First-principles data

We ran LDA on Li2Sr (space group Fd-3m) and found that its unit-cell volume is 703.1 Å³ and its number of formula units Z is 8.